r2SCAN meta-GGA run on tetragonal NiRu₈ (I4/mmm) finished: cell volume V (Z = 2) = 239.4 Å³
r2SCAN meta-GGA run on MoVC2 (P-3m1) finished: cell volume V (Z = 1) = 39.61 Å³